First-principles data

When IrMo [#123] is calculated with r²SCAN-L, the unit cell volume (2 atoms) is 30.00 Å³.
When Ca3Al2Si3O12 [Ia-3d] is calculated with r²SCAN, the unit cell volume is 1659 Å³ and the number of atoms in the cell is 160.
We ran PBE on SSeZn2 [#46] and found that its volume of the unit cell is 697.6 Å³, its number of formula units Z is 8 and its volume per atom is 21.80 Å³.
When Nb3S6Ti [#182] is calculated with r²SCAN+rVV10, the unit cell volume is 359.4 Å³ and the number of atoms in the cell is 20.
When GeO4Zr [#65] is calculated with PBE, the cell volume (Z = 2) is 137.0 Å³.
When hexagonal close-packed osmium is calculated with PBEsol, the unit cell volume is 27.78 Å³, the number of atoms in the cell is 2 and the volume per atom is 13.89 Å³.
We ran HSE06 on Bi2O5 [C2/c] and found that its cell volume is 373.0 Å³ and its number of atoms in the cell is 28.
When Ba4SeTe3 [#47] is calculated with SevenNet-l3i5 (machine-learned potential), the unit cell volume is 338.5 Å³, the number of formula units Z is 1 and the volume per atom is 42.32 Å³.